DFT results

Formula, Space group, Theory, Smallest eigenvalue of the plasma frequency tensor [eV], "Ep,mid/Ep,max of the three principal plasma energies", Integrated solar absorptance A_sol of an optically flat surface [%], Plasmonic quality factor −ε1/ε2 at 555 nm, R(555 nm) [%]
LiHf3N4, "I4/mmm, No. 139", r²SCAN, 4.13, 1, 49, 0.00, 11